First-principles data

Crystal, Space group, Method, Result
Rb3TaCO8, Cm, DD-r²SCANH, "theoretical direct gap E_g,dir 8.461 eV"
ScPt3Al2, P63/mmc, hybrid DFT (HSE06), electronic DOS in a window of about ±0.4 eV centered on the Fermi energy 0.197 states/eV per atom